WC gives Sn2Pb3Se6 [C2] (on the lattice of Sn2Ge3Se6) a density of states within about 0.4 eV of the Fermi energy of 0.354 states/eV per atom.

r2SCAN+D3(BJ) gives trigonal TiPt4S3Se7 [#156] an E_form of -0.6 eV/atom.

PBEsol predicts that Mg2Mn5STe6 [R3m] (remark: not the ground state; without LO-TO splitting) has an ω_max(Γ) of 346 cm⁻¹.

r²SCAN predicts that Y2Pt4P3 [I-4m2] has a modulus of elasticity in shear of 36.5 GPa, a Young's modulus of 102 GPa, a Poisson's ratio ν of 0.39, a ρ of 11 g/cm^3, a K of 160 GPa and an elastic anisotropy index Aᵁ of 1.6.